Calculated properties

Task: estimate the r2SCAN meta-GGA result for tetragonal NbPd$_{14}$Sb (space group #123).
Answer: mean Bader effective charge Q$_{B}$ of Nb 1.57 e, mean Bader effective charge Q$_{B}$ of Pd -0.17 e and mean Bader effective charge Q$_{B}$ of Sb 0.74 e

Task: estimate the r2SCAN+rVV10 result for tetragonal Ba$_{8}$Bi$_{5}$Te (space group #82).
Answer: Ba–Bi nearest-neighbor distance 3.53 Å and Ba–Te nearest-neighbor distance 3.53 Å

Task: estimate the DFT (PBEsol) result for Ni3Sb (space group Pm-3m) (remark: without LO-TO splitting).
Answer: highest phonon wavenumber at q = 0 (without LO–TO splitting) 254 cm^-1

Task: estimate the r2SCAN+rVV10 result for CsRb2AgS2 (space group Pnnm).
Answer: magnitude of e²qQ/h at the S site 12.3 MHz and max. NQR freq. (S) 6.16 MHz